With r2SCAN, we obtain for La₂MgN₂Cl₂ (#139) a hole mass (in the ab plane) of 0.67 m_e.